Calculations on MnFe8Pt3 (space group Pmmm) with WC (remark: not the ground state) yield a total spin moment of 23.01 μB/formula unit.

Calculations on SbFeO2F2 (space group C2/c) with DFT (LDA) yield a total spin moment of 0.00 μB/formula unit.

Calculations on NiW2O6 (space group C2/m) with r2SCAN+U yield a total spin moment of 0.00 μB/formula unit.

Calculations on Li2LuYTe4 (space group R-3m) with hybrid DFT (HSE06) yield a total spin moment of 0.00 μB/formula unit.